Simulation summary

We ran PBEsol+DMFT at 600 K with a fixed double counting on AlZrCo₂ (Fm3̄m) (double counting: fixed, kelvin: 600) and found that its minimum of the magnetic-ion character at the VBM and at the CBM (DMFT, 0 if gapless or if the gap is set by a wide band) is 0.0 %.
When ZrHf₂C₃ (P3̄m1) is calculated with DFT-r2SCAN, the volume per atom is 12.7 Å^3/atom.
We ran r2SCAN+rVV10 on NbPaK₂O₆ (Fm3̄m) and found that its highest zone-centre vibrational wavenumber excluding the longitudinal-optical (LO) shift is 871 cm⁻¹, its position of the strongest Raman peak between 120 and 400 cm⁻¹ is 370 cm⁻¹, its Raman scattering efficiency of the strongest peak in the 120–400 cm⁻¹ range is 18.6 10⁻⁹ per cm and steradian, its differential Raman cross-section per unit volume summed over all non-LO lines between 120 and 400 cm⁻¹ is 18.8 10⁻⁹ per cm and steradian and its fraction of the full spectrum's integrated Raman intensity due to the strongest line from 120 to 400 cm⁻¹ is 17 %.
We ran DFT-r2SCAN on Sr5CaSn3 (P3m1) and found that its volume per atom is 41.6 Å^3/atom.
We ran DFT-HSE06 on ScB₃N₄ (P4̄3m) and found that its calculated band gap is 4.22 eV.
When NbCa₂ON₂ (P3̄m1) is calculated with r2SCAN+rVV10, the E_f is -2.03 eV per atom.
We ran DFT-r2SCAN on VCr₂K₃O₆ (C2/m) (remark: the magnetic order is undecided) and found that its total magnetic moment per atom is 0.33 Bohr magnetons per atom.
We ran DFT-r2SCAN on HgIr (P4/mmm) and found that its G is 39 GPa and its Young's modulus of elasticity is 109 GPa.